Simulation summary

Crystal & Space group & Theory & Remark & Highest zone-center phonon frequency [cm-1] \\
\hline
GaNi2Ta & No. 225 & DFT-PBEsol & without LO-TO splitting & 198 \\